Zn2In2Ga15 (R-3m, #166) by r2SCAN -> E_above_hull 139 meV atom⁻¹, cohesive energy (E_coh) 2.51 eV/atom, DOS at EF 0.40 per eV per atom, unrenormalized Sommerfeld coefficient γ0 17.9 mJ/(mol K²), mass per unit volume 6.26 g/cm3
Ta2NiIrPt2Zn2 (C222, #21), (001) plane strained biaxially by +0.8% by PBEsol+DMFT -> electronic specific heat coefficient Cel/T 17.840 mJ/(mol K²)
Ti2ZnGe (P4/mmm, #123) by PBEsol+DMFT -> electronic specific heat coefficient Cel/T 9.092 mJ/(mol K²)
La6Sn2AsSe3 (C2/m) by r²SCAN+rVV10 -> E_above_hull 30 meV atom⁻¹, cohesive energy (E_coh) 5.38 eV/atom, DOS at EF 0.26 per eV per atom, unrenormalized Sommerfeld coefficient γ0 7.3 mJ/(mol K²), mass per unit volume 6.18 g/cm3, spin-orbit-corrected formation energy per atom -1.755 eV/atom